At the GGA-PBEsol level, MgGa4As4Se (space group R3m) shows a cell volume (hexagonal axes, 30 atoms) of 700.7 Å³.
According to r²SCAN, Ba6AgInN2 (space group P-6m2) has a cell volume (10 atoms) of 354.0 Å³.
At the CHGNet 0.3.0 (machine-learned potential) level, rutile (titanium dioxide) shows a cell volume of 64.16 Å³, a number of atoms in the cell of 6 and a volume per atom of 10.69 Å³.
According to r²SCAN, LaGa3Al (space group I4mm) has a cell volume (10 atoms) of 207.0 Å³.
At the HSE12+SOC level, Ba2ZnGe (space group Fm-3m) shows a cell volume (Z = 4) of 536.0 Å³ and a volume per atom of 33.50 Å³.
According to r2SCAN+SOC, indium bismuthide (InBi) (space group P-6m2) has a cell volume of 59.99 Å³ and a number of atoms in the cell of 2.
At the HSE level, KGaGeSe3S (space group P1) shows a cell volume of 205.7 Å³ and a number of formula units Z of 1.
According to r²SCAN, TlFe(SeO4)2 (space group P-3m1) has a cell volume (12 atoms) of 197.9 Å³.
At the r²SCAN level, MnPt3 (space group P63/mmc) shows a cell volume of 239.9 Å³ and a number of atoms in the cell of 16.
According to r²SCAN, Ag2Cu2Ga6O9 (space group P21/m) has a cell volume of 881.6 Å³, a number of atoms in the cell of 76 and a volume per atom of 11.60 Å³.
At the GGA-PBEsol level, Ti5C4 (space group I4/m) shows a cell volume (Z = 2) of 199.3 Å³ and a volume per atom of 11.07 Å³.
According to GGA-PBEsol, Ti2PdSi2 (space group Immm) has a cell volume (Z = 2) of 146.9 Å³.